Computed values

compound  symmetry  method  polycrystalline P-wave velocity [km/s]  shear sound speed (polycrystalline) [km/s]  Debye characteristic temperature from elastic data [K]
Ag2Ca4IrN2Rh  I4/mmm, #139  DFT-HSE06  4.802  2.701  332.6